Simulation summary

At the DFT (r2SCAN) level, Ta₄NiGe (space group I422) shows a volume of the unit cell of 193.2 Å³ and a number of atoms in the cell of 12.

According to rigid-ion Morse (force field), TiGeO₄ (space group Cm) (remark: doubtful: it relaxed to a cell whose proportions differ from the given one's by over 8%) has a volume of the unit cell (24 atoms) of 279.4 Å³.

According to DFT (r2SCAN), Ba₄Ag₂N (space group I4/mmm) has a volume of the unit cell of 512.4 Å³, a number of atoms in the cell of 14 and a volume per atom of 36.60 Å³.

According to MACE-MPA-0 (machine-learned potential), AuCuIn₂O₂Se₂ (space group P4̄m2) has a volume of the unit cell (Z = 1) of 141.2 Å³ and a volume per atom of 17.65 Å³.

According to hybrid DFT (HSE06), PdO₂F (space group C222₁) has a volume of the unit cell (16 atoms) of 192.2 Å³.

At the MACE-MPA-0 (machine-learned potential) level, BaPbF₆ (barium hexafluoroplumbate(IV)) (space group R3̄m) shows a volume of the unit cell (hexagonal axes, 24 atoms) of 407.7 Å³.

According to DFT-PBEsol, MgRh₂O₆ (space group P3̄1m) has a volume of the unit cell of 94.99 Å³, a number of formula units Z of 1 and a volume per atom of 10.55 Å³.

At the WC level, LiFeCl₄ (space group Cmmm) (remark: not the ground state) shows a volume of the unit cell (Z = 2) of 247.8 Å³ and a volume per atom of 20.65 Å³.